Simulation summary

Within r2SCAN, Ca3(PO4)2 (Amm2) is found to have a computed minimum vertical gap between the valence and conduction bands of 5.33 eV. Within HSE06, Ba2CaPaO6 (P21/c) is found to have a computed minimum vertical gap between the valence and conduction bands of 0.20 eV. MgAg2Rb2Br6 (C2/m) was studied in HSE06, where its computed minimum vertical gap between the valence and conduction bands equals 3.22 eV and its computed SOC-corrected band gap equals 3.20 eV. Within HSE06, AlSrON (Pca21) is found to have a computed minimum vertical gap between the valence and conduction bands of 3.34 eV and a computed SOC-corrected band gap of 3.34 eV. Sn2CrF6 (C2/c) was studied in HSE06, where its computed minimum vertical gap between the valence and conduction bands equals 3.15 eV and its computed SOC-corrected band gap equals 3.14 eV. CuCdGaS3 (Cm) was studied in r2SCAN, where its computed minimum vertical gap between the valence and conduction bands equals 0.57 eV. VInO4-III was studied in r2SCAN0, where its computed minimum vertical gap between the valence and conduction bands equals 6.01 eV. AlZnSbSe (Pmn21) was studied in HSE06, where its computed minimum vertical gap between the valence and conduction bands equals 1.64 eV. RbLiZrBr6 (P-31c) was studied in HSE06, where its computed minimum vertical gap between the valence and conduction bands equals 4.11 eV, its computed SOC-corrected band gap equals 3.93 eV and its computed minimum vertical band gap in the presence of SOC equals 3.93 eV. MnAgSbO4F2 (P-1) was studied in r2SCAN+U+rVV10, where its computed minimum vertical gap between the valence and conduction bands equals 1.75 eV. Within r2SCAN+rVV10, VTaZrO7 (P21/m) is found to have a computed minimum vertical gap between the valence and conduction bands of 3.68 eV. BiNa5O5 (C2/m) was studied in HSE06, where its computed minimum vertical gap between the valence and conduction bands equals 2.64 eV, its computed SOC-corrected band gap equals 2.48 eV and its computed minimum vertical band gap in the presence of SOC equals 2.67 eV. HgLaCsTe3 (Cmcm) was studied in HSE06, where its computed minimum vertical gap between the valence and conduction bands equals 1.83 eV, its computed SOC-corrected band gap equals 1.58 eV and its computed minimum vertical band gap in the presence of SOC equals 1.58 eV. Zn3Ga4Ge6N14 (P3) was studied in HSE06, where its computed minimum vertical gap between the valence and conduction bands equals 3.38 eV. InScMgS4 (Imma) was studied in HSE06, where its computed minimum vertical gap between the valence and conduction bands equals 1.70 eV and its computed SOC-corrected band gap equals 1.67 eV. Within HSE06, CrBaLi3N3 (R-3) is found to have a computed minimum vertical gap between the valence and conduction bands of 1.58 eV. PbSb2O6-type CaSb2O6 was studied in HSE06, where its computed minimum vertical gap between the valence and conduction bands equals 5.05 eV and its computed SOC-corrected band gap equals 4.75 eV. Experimentally, it has a band gap of 3.6 eV (layered structure). Ho2CeNa3S6 (C2/m) was studied in HSE06 (remark: 4f levels left out), where its computed minimum vertical gap between the valence and conduction bands equals 2.94 eV. Within HSE06, AgGaSnSiP4 (Pc) is found to have a computed minimum vertical gap between the valence and conduction bands of 1.49 eV and a computed SOC-corrected band gap of 1.46 eV. Within HSE06, Er3B5O12 (Pmna) (remark: 4f levels left out) is found to have a computed minimum vertical gap between the valence and conduction bands of 7.19 eV and a computed SOC-corrected band gap of 7.09 eV. C18H10F6 (P-1) was studied in HSE06, where its computed minimum vertical gap between the valence and conduction bands equals 1.96 eV and its computed SOC-corrected band gap equals 1.96 eV. Within HSE06, LaKFr2Cl6 (Fm-3m) is found to have a computed minimum vertical gap between the valence and conduction bands of 6.22 eV, a computed SOC-corrected band gap of 6.20 eV and a computed minimum vertical band gap in the presence of SOC of 6.20 eV. RhCuAg2O4 (P2/m) was studied in HSE06, where its computed minimum vertical gap between the valence and conduction bands equals 1.04 eV. Within HSE06, TiAl4O8 (C2/m) is found to have a computed minimum vertical gap between the valence and conduction bands of 4.19 eV and a computed SOC-corrected band gap of 4.16 eV. Rb4Sb2S5 (Cm) was studied in HSE06, where its computed minimum vertical gap between the valence and conduction bands equals 3.09 eV, its computed SOC-corrected band gap equals 2.97 eV and its computed minimum vertical band gap in the presence of SOC equals 3.06 eV. Within HSE06, Co2NiBaF8 (P-1) is found to have a computed minimum vertical gap between the valence and conduction bands of 4.89 eV. In2KPTe2 (P-4m2) was studied in HSE06, where its computed minimum vertical gap between the valence and conduction bands equals 1.39 eV. Within r2SCAN+U, UPbLi2Br8 (P-1) is found to have a computed minimum vertical gap between the valence and conduction bands of 1.63 eV and a computed SOC-corrected band gap of 1.54 eV. LiRb2PS4 (Fddd) was studied in HSE06, where its computed minimum vertical gap between the valence and conduction bands equals 3.89 eV and its computed SOC-corrected band gap equals 3.84 eV. TaSbO5 (Cc) was studied in r2SCAN, where its computed minimum vertical gap between the valence and conduction bands equals 3.02 eV. Within HSE06, CdNaAsO4 (Pnma) is found to have a computed minimum vertical gap between the valence and conduction bands of 4.06 eV and a computed SOC-corrected band gap of 4.06 eV. Within HSE06, Na2Co(HPO3)2 (P212121) is found to have a computed minimum vertical gap between the valence and conduction bands of 4.94 eV.